Simulation summary

Ru2MnSi (space group P4/mmm) / r2SCAN meta-GGA / site moments (Ru) -0.09 μB / site moments (Mn) 3.24 μB
GdPdHg (space group #189) / r2SCAN meta-GGA / site moments (Gd) 7.14 μB
ZrMn2Ga5 (space group I4/mmm) / r2SCAN meta-GGA / site moments (Zr) -0.06 μB / site moments (Mn) 3.27 μB
HfTiZn3 (space group #63) / r2SCAN meta-GGA / site moments (Ti) 0.46 μB
Ce2PBr2 (space group #164) / r2SCAN+rVV10 / site moments (Ce) 1.01 μB
Gd2Rh2Cd (space group #71) / r2SCAN meta-GGA / site moments (Gd) 7.11 μB / site moments (Rh) -0.09 μB
MgCr2Se4 (space group #227) / r2SCAN meta-GGA / site moments (Cr) 2.95 μB / site moments (Se) -0.10 μB
GdAgW2O8 (space group #12) / r2SCAN meta-GGA / site moments (Gd) 6.87 μB
CuHgH2F8 (space group #2) / r2SCAN+rVV10 / site moments (Cu) 0.15 μB
Mn2AuBr8 (space group #12) / r2SCAN+U+rVV10 / site moments (Mn) 4.27 μB
NiRhCm2O6 (space group #14) / r2SCAN+U / site moments (Ni) 1.65 μB / site moments (Rh) -0.30 μB / site moments (Cm) 6.30 μB
Sc2NbCo5Si2 (space group #127) / r2SCAN meta-GGA / site moments (Sc) -0.17 μB / site moments (Nb) -0.19 μB